DFT results

| Formula | Symmetry | Functional | Mean density of states in a window of roughly ±0.2 eV centred on EF [states/eV per atom] | Fermi velocity averaged over the Fermi surface [10⁵ m/s] | Shear modulus (VRH average) [GPa] | E_VRH [GPa] | Poisson's ratio from the Hill-averaged bulk and shear moduli |
|---|---|---|---|---|---|---|---|
| tetragonal Hf1 Pt2 | I4/mmm | DFT (PBEsol) | 0.583 | 4.211 | 44.42 | 124.7 | 0.404 |